Calculated properties

When S on the Cd site in tetragonal Cd2SeS (No. 115) is calculated with r²SCAN+rVV10 with HSE06 band edges, the 0–0 transition energy for electron capture starting from charge state +1 is 1.30 eV, the Franck–Condon shift for electron capture at charge +1 is 0.57 eV, the avg. phonon energy (e⁻ capture at q = +1) is 23 meV, the lower bound on the Huang–Rhys factor S for electron capture in charge state +1 is 25.3, the classical energy barrier to non-radiative electron capture by the defect in charge state +1 is 0.23 eV and the peak emission energy Eem for electron capture at charge +1 (if radiative) is 0.73 eV.
When Si on Cu's site in La3CuSiS7 (P63) is calculated with r²SCAN with HSE06 band edges (remark: further charges may be stable), the 0–0 transition energy for hole capture starting from charge state +1 is 1.60 eV, the lattice relaxation energy for hole capture by the +1 charge state is 0.41 eV, the avg. phonon energy (h⁺ capture at q = +1) is 37 meV, the lower limit on the Huang–Rhys factor for hole capture by a center of charge +1 is 11.2, the classical activation energy for non-radiative capture of a hole by the defect with charge +1 is 0.86 eV and the luminescence band maximum for radiative capture of a hole by the defect with charge +1 is 1.19 eV.
We ran r²SCAN with HSE06 band edges on a Cu interstitial in valentinite (antimony trioxide) and found that its 0–0 transition energy for hole capture starting from charge state -1 is 2.29 eV, its lattice relaxation energy for hole capture by the -1 charge state is 0.60 eV, its avg. phonon energy (h⁺ capture at q = -1) is 52 meV, its lower limit on the Huang–Rhys factor for hole capture by a center of charge -1 is 11.5, its classical activation energy for non-radiative capture of a hole by the defect with charge -1 is 1.18 eV and its luminescence band maximum for radiative capture of a hole by the defect with charge -1 is 1.69 eV.
We ran r²SCAN with HSE06 band edges on a C-on-O substitution in monoclinic P2Te2O9 (No. 9) (site 4a at 0.07 0.09 0.17) (remark: further charges may be stable) and found that its 0–0 transition energy for electron capture starting from charge state 0 is 2.54 eV, its Franck–Condon shift for electron capture at charge 0 is 1.21 eV, its avg. phonon energy (e⁻ capture at q = 0) is 63 meV, its lower bound on the Huang–Rhys factor S for electron capture in charge state 0 is 19.1, its classical energy barrier to non-radiative electron capture by the defect in charge state 0 is 0.36 eV and its peak emission energy Eem for electron capture at charge 0 (if radiative) is 1.33 eV.
When Fe on Zr's site in tetragonal SrZrO3 (I4/mcm) is calculated with r²SCAN with HSE06 band edges (remark: further charges may be stable; The perfect crystal gains by a distortion that a defect or a carrier set off in another calculation, so it is probably unstable at 0 K, and these numbers are for the undistorted form), the 0–0 transition energy for electron capture starting from charge state 0 is 3.27 eV, the Franck–Condon shift for electron capture at charge 0 is 1.31 eV, the avg. phonon energy (e⁻ capture at q = 0) is 75 meV, the lower bound on the Huang–Rhys factor S for electron capture in charge state 0 is 17.4, the classical energy barrier to non-radiative electron capture by the defect in charge state 0 is 0.74 eV and the peak emission energy Eem for electron capture at charge 0 (if radiative) is 1.97 eV.
We ran r²SCAN with HSE06 band edges on an O-on-As substitution in chalcopyrite magnesium silicon arsenide and found that its 0–0 transition energy for hole capture starting from charge state -1 is 1.08 eV, its lattice relaxation energy for hole capture by the -1 charge state is 0.58 eV, its avg. phonon energy (h⁺ capture at q = -1) is 25 meV, its lower limit on the Huang–Rhys factor for hole capture by a center of charge -1 is 23.6, its classical activation energy for non-radiative capture of a hole by the defect with charge -1 is 0.11 eV and its luminescence band maximum for radiative capture of a hole by the defect with charge -1 is 0.50 eV.
When an O-on-As substitution in trigonal CaMg2As2 (No. 164) is calculated with r²SCAN with HSE06 band edges, the 0–0 transition energy for hole capture starting from charge state 0 is 1.44 eV, the lattice relaxation energy for hole capture by the 0 charge state is 0.42 eV, the avg. phonon energy (h⁺ capture at q = 0) is 38 meV, the lower limit on the Huang–Rhys factor for hole capture by a center of charge 0 is 11.2, the classical activation energy for non-radiative capture of a hole by the defect with charge 0 is 0.60 eV and the luminescence band maximum for radiative capture of a hole by the defect with charge 0 is 1.01 eV.
We ran r²SCAN+rVV10 with HSE06 band edges on a F-on-O substitution in monoclinic C15H12Br2N2O3 (No. 9) (site 4a at 0.22 0.09 0.71) and found that its 0–0 transition energy for hole capture starting from charge state 0 is 1.63 eV, its lattice relaxation energy for hole capture by the 0 charge state is 0.30 eV, its avg. phonon energy (h⁺ capture at q = 0) is 144 meV, its luminescence band maximum for radiative capture of a hole by the defect with charge 0 is 1.32 eV and its PL FWHM (300 K, hole capture, initial charge 0) is 0.50 eV.
We ran r²SCAN with HSE06 band edges on a H interstitial in tetragonal zircon bismuth vanadate (remark: further charges may be stable) and found that its 0–0 transition energy for hole capture starting from charge state 0 is 2.76 eV, its lattice relaxation energy for hole capture by the 0 charge state is 0.99 eV, its avg. phonon energy (h⁺ capture at q = 0) is 82 meV, its lower limit on the Huang–Rhys factor for hole capture by a center of charge 0 is 12.2, its classical activation energy for non-radiative capture of a hole by the defect with charge 0 is 0.79 eV and its luminescence band maximum for radiative capture of a hole by the defect with charge 0 is 1.77 eV.
When Al on Si's site in BaSi2O5 (Pnma) is calculated with r²SCAN with HSE06 band edges, the 0–0 transition energy for electron capture starting from charge state 0 is 4.92 eV, the Franck–Condon shift for electron capture at charge 0 is 1.50 eV, the avg. phonon energy (e⁻ capture at q = 0) is 60 meV, the lower bound on the Huang–Rhys factor S for electron capture in charge state 0 is 24.8 and the peak emission energy Eem for electron capture at charge 0 (if radiative) is 3.43 eV.
When a vacant Se site in orthorhombic lithium indium diselenide (LiInSe2) (No. 33) (site 4a at 0.08 0.63 0.38) is calculated with r²SCAN+rVV10 with HSE06 band edges, the 0–0 transition energy for electron capture starting from charge state +2 is 1.44 eV, the Franck–Condon shift for electron capture at charge +2 is 1.11 eV, the avg. phonon energy (e⁻ capture at q = +2) is 8 meV, the lower bound on the Huang–Rhys factor S for electron capture in charge state +2 is 141.3 and the classical energy barrier to non-radiative electron capture by the defect in charge state +2 is 0.02 eV.
When interstitial H in V2O5 (Cc) is calculated with r²SCAN with HSE06 band edges (remark: further charges may be stable), the 0–0 transition energy for hole capture starting from charge state 0 is 2.60 eV, the lattice relaxation energy for hole capture by the 0 charge state is 0.64 eV, the avg. phonon energy (h⁺ capture at q = 0) is 98 meV, the lower limit on the Huang–Rhys factor for hole capture by a center of charge 0 is 6.5, the classical activation energy for non-radiative capture of a hole by the defect with charge 0 is 1.51 eV and the luminescence band maximum for radiative capture of a hole by the defect with charge 0 is 1.96 eV.
We ran r²SCAN with HSE06 band edges on a vacant Mg site in orthorhombic MgSn2O5 (No. 63) and found that its 0–0 transition energy for electron capture starting from charge state +1 is 2.03 eV, its Franck–Condon shift for electron capture at charge +1 is 1.40 eV, its avg. phonon energy (e⁻ capture at q = +1) is 100 meV, its lower bound on the Huang–Rhys factor S for electron capture in charge state +1 is 14.1 and its classical energy barrier to non-radiative electron capture by the defect in charge state +1 is 0.07 eV.
We ran r²SCAN with HSE06 band edges on a N-on-O substitution in monoclinic bismuth orthoborate (BiBO3) (No. 14) (site 4e at 0.26 0.02 0.36) and found that its 0–0 transition energy for electron capture starting from charge state 0 is 3.32 eV, its Franck–Condon shift for electron capture at charge 0 is 1.10 eV, its avg. phonon energy (e⁻ capture at q = 0) is 66 meV, its lower bound on the Huang–Rhys factor S for electron capture in charge state 0 is 16.5, its classical energy barrier to non-radiative electron capture by the defect in charge state 0 is 1.13 eV and its peak emission energy Eem for electron capture at charge 0 (if radiative) is 2.22 eV.
We ran r²SCAN with HSE06 band edges on a Si self-interstitial in beta-calcium metasilicate (No. 2) and found that its 0–0 transition energy for electron capture starting from charge state +4 is 3.76 eV, its Franck–Condon shift for electron capture at charge +4 is 1.98 eV, its avg. phonon energy (e⁻ capture at q = +4) is 25 meV, its lower bound on the Huang–Rhys factor S for electron capture in charge state +4 is 78.1, its classical energy barrier to non-radiative electron capture by the defect in charge state +4 is 0.40 eV and its peak emission energy Eem for electron capture at charge +4 (if radiative) is 1.78 eV.
When Br on S's site in AsS (Pbcn) (site 8d at 0.13 0.12 0.45) is calculated with r²SCAN+rVV10 with HSE06 band edges, the 0–0 transition energy for hole capture starting from charge state 0 is 0.92 eV, the lattice relaxation energy for hole capture by the 0 charge state is 0.46 eV, the avg. phonon energy (h⁺ capture at q = 0) is 13 meV, the lower limit on the Huang–Rhys factor for hole capture by a center of charge 0 is 34.5, the classical activation energy for non-radiative capture of a hole by the defect with charge 0 is 0.11 eV and the luminescence band maximum for radiative capture of a hole by the defect with charge 0 is 0.46 eV.
We ran r²SCAN with HSE06 band edges on Li on Zn's site in BaZn2(AsO4)2 (P21/c) (site 4e at 0.43 0.08 0.72) (remark: further charges may be stable) and found that its 0–0 transition energy for electron capture starting from charge state 0 is 3.36 eV, its Franck–Condon shift for electron capture at charge 0 is 1.33 eV, its avg. phonon energy (e⁻ capture at q = 0) is 61 meV, its lower bound on the Huang–Rhys factor S for electron capture in charge state 0 is 21.6, its classical energy barrier to non-radiative electron capture by the defect in charge state 0 is 0.78 eV and its peak emission energy Eem for electron capture at charge 0 (if radiative) is 2.04 eV.
When Mg on Ba's site in Ba2MgB6O12 (R-3) is calculated with r²SCAN with HSE06 band edges, the 0–0 transition energy for electron capture starting from charge state +1 is 5.66 eV, the Franck–Condon shift for electron capture at charge +1 is 1.31 eV, the avg. phonon energy (e⁻ capture at q = +1) is 113 meV, the classical energy barrier to non-radiative electron capture by the defect in charge state +1 is 3.63 eV, the peak emission energy Eem for electron capture at charge +1 (if radiative) is 4.36 eV and the PL FWHM (300 K, electron capture, initial charge +1) is 0.92 eV.
When Ni on Ag's site in Ag3BO3 (R-3c) is calculated with r²SCAN with HSE06 band edges, the 0–0 transition energy for hole capture starting from charge state 0 is 1.34 eV, the lattice relaxation energy for hole capture by the 0 charge state is 0.33 eV, the avg. phonon energy (h⁺ capture at q = 0) is 56 meV, the classical activation energy for non-radiative capture of a hole by the defect with charge 0 is 0.78 eV, the luminescence band maximum for radiative capture of a hole by the defect with charge 0 is 1.01 eV and the PL FWHM (300 K, hole capture, initial charge 0) is 0.36 eV.
We ran r²SCAN with HSE06 band edges on a Rh-on-Si substitution in sinoite (disilicon dinitride oxide) and found that its 0–0 transition energy for electron capture starting from charge state 0 is 3.64 eV, its Franck–Condon shift for electron capture at charge 0 is 0.91 eV, its avg. phonon energy (e⁻ capture at q = 0) is 82 meV, its classical energy barrier to non-radiative electron capture by the defect in charge state 0 is 2.06 eV, its peak emission energy Eem for electron capture at charge 0 (if radiative) is 2.73 eV and its PL FWHM (300 K, electron capture, initial charge 0) is 0.67 eV.
When interstitial Cu in rutile MgF2 (P42/mnm) is calculated with HSE, the 0–0 transition energy for electron capture starting from charge state +2 is 5.99 eV, the Franck–Condon shift for electron capture at charge +2 is 2.17 eV, the avg. phonon energy (e⁻ capture at q = +2) is 62 meV, the lower bound on the Huang–Rhys factor S for electron capture in charge state +2 is 34.8, the classical energy barrier to non-radiative electron capture by the defect in charge state +2 is 1.69 eV and the peak emission energy Eem for electron capture at charge +2 (if radiative) is 3.82 eV.
We ran r²SCAN with HSE06 band edges on a vacant O site in monoclinic lanthanum zinc titanate (La2ZnTiO6) (No. 14) (site 4e at 0.34 0.22 0.04) and found that its 0–0 transition energy for hole capture starting from charge state +1 is 3.15 eV.
When a N-on-O substitution in ilmenite-type magnesium metastannate is calculated with r²SCAN with HSE06 band edges, the 0–0 transition energy for hole capture starting from charge state -1 is 2.84 eV, the lattice relaxation energy for hole capture by the -1 charge state is 1.03 eV, the avg. phonon energy (h⁺ capture at q = -1) is 57 meV, the lower limit on the Huang–Rhys factor for hole capture by a center of charge -1 is 18.0, the classical activation energy for non-radiative capture of a hole by the defect with charge -1 is 0.80 eV and the luminescence band maximum for radiative capture of a hole by the defect with charge -1 is 1.81 eV.
We ran r²SCAN with HSE06 band edges on a C-on-N substitution in tetragonal MgGa2GeN4 (No. 121) and found that its 0–0 transition energy for hole capture starting from charge state -1 is 1.81 eV, its lattice relaxation energy for hole capture by the -1 charge state is 0.55 eV, its avg. phonon energy (h⁺ capture at q = -1) is 61 meV, its lower limit on the Huang–Rhys factor for hole capture by a center of charge -1 is 9.0, its classical activation energy for non-radiative capture of a hole by the defect with charge -1 is 0.72 eV and its luminescence band maximum for radiative capture of a hole by the defect with charge -1 is 1.26 eV.